| Formula | Symmetry | Theory | Result |
|---|---|---|---|
| triclinic Tc$_2$CuO$_8$ | P-1 | r2SCAN+rVV10 shifted to the HSE06 gap | refractive index for 589 nm light polarised at an angle of 44° to the b-axis 2.08; refractive index (589 nm, 44° from c) 2.14; RI at 589 nm (vibration direction 9° from a) 2.18 |
| monoclinic GdAtCl$_2$ | C2/m | r2SCAN+rVV10 | electric field gradient (EFG) V$_{zz}$ at gadolinium nuclei -4.81 ×10²¹ V/m²; asymmetry parameter of the electric field gradient at Gd 0.04; absolute value of eQV_zz/h at the gadolinium nucleus 148 MHz; highest ν$_{NQR}$(Gd) 73.8 MHz; electric field gradient (EFG) V$_{zz}$ at astatine nuclei -28.9 ×10²¹ V/m²; asymmetry parameter of the electric field gradient at At 0.24 |